First-principles data

[HISS] Sc5OsPd4 (P4/mmm, no. 123): unit-cell volume = 176.5 Å³, number of atoms in the cell = 10